Simulation summary

When titanium niobium boride (TiNb₂B₆) [P6/mmm] is calculated with r2SCAN meta-GGA, the permittivity at 633 nm (ε1) is -10 and the permittivity at 633 nm (ε2) is 17. When amorphous germanium-arsenic-tellurium-selenium (24 at.% Ge, 7 at.% As, 29 at.% Te and 40 at.% Se) is calculated with r2SCAN+rVV10 (remark: a learned potential made the glass), the harmonic heat capacity (500 K) is 0.269 J/(g K) and the harmonic heat capacity (600 K) is 0.270 J/(g K). When Cu₃IrLa₆O₁₆Sr₂ [C2/m] is calculated with r2SCAN+U, the volume is 13.8 Å³ per atom. We ran HSE06 hybrid DFT on Hg₂P₂SSi [I-4m2] and found that its computed band gap is 0.48 eV.